Computed values

| crystal | symmetry | system | functional | result |
|---|---|---|---|---|
| In5As3S3 | Pmm2, #25 | p-type conduction | HSE06+SOC | peak thermoelectric power factor per relaxation time at 300 K 6.0 ×10¹⁰ W/(m K² s); peak thermoelectric power factor per relaxation time at 600 K 12 ×10¹⁰ W/(m K² s); peak thermoelectric power factor per relaxation time at 900 K 16 ×10¹⁰ W/(m K² s) |
| Ca3(BO3)As | P63/mmc, #194 | - | r²SCAN | F_vib(50 K) 70 meV atom⁻¹; F_vib(100 K) 69 meV atom⁻¹; F_vib(200 K) 57 meV atom⁻¹; F_vib(298 K) 38 meV atom⁻¹; F_vib(600 K) -58 meV atom⁻¹; F_vib(1000 K) -238 meV atom⁻¹ |
| FeTi6N4 | Cmcm, #63 | - | r²SCAN | volume-normalized absorption cross section of a small nanosphere in water (400–700 nm) 16 μm²/μm³; volume-normalized absorption cross section of a small nanosphere in water (700–1350 nm) 5.2 μm²/μm³ |
| La2Ir4CuSi3 | P-4m2, #115 | - | r²SCAN | resistivity × MFP, worst axis 38.3 ×10⁻¹⁶ Ω m² |